Simulation summary

monoclinic Fe3VO6 (space group #7); r2SCAN+U; largest local moment: 3.89 Bohr magnetons; saturation magnetisation μ_0M_s: 0.00 T; lowest energy among non-FM spin configurations, referenced to FM: -205 meV per magnetic atom
tetragonal KMnZnSb2 (space group #119); r²SCAN; average volume per atom: 28.0 A^3/atom
monoclinic LiMgCd3P3 (space group #8); r2SCANh; average volume per atom: 21.2 A^3/atom
cubic NaPF6 (space group #225), (001) plane strained biaxially by +4.5%, remaining dimensions unchanged; r²SCAN; average distance from each atom to its closest neighbor: 1.697 Å; minimum distance from F to its nearest neighbors: 1.619 Å; longest F bond length in the first coordination shell: 1.621 Å
monoclinic ordered In0.4Ga0.4Al0.2As (space group #8), +1.5% uniaxial deformation along [001]; PBEsol (remark: doubtful: the gap is so narrow that the bands may be crossed or inverted); theoretical energy band gap: 0.11 eV
MnTiCl4 (space group P2/m); r2SCAN+U+rVV10; average volume per atom: 22.9 A^3/atom
orthorhombic MgAl3B8 (space group #47), V_Al^0 center (site 1 of 2), 48-atom simulation cell; PBEsol; mean radial shift ⟨Δr⟩ of the defect's first neighbours (negative if inward): 0.011 Å; largest atomic shift in the host crystal: 0.106 Å
monoclinic ZnPS3 (space group #12); PBEsol+D3; harmonic average of the effective mass of holes over crystal directions: 0.630 m₀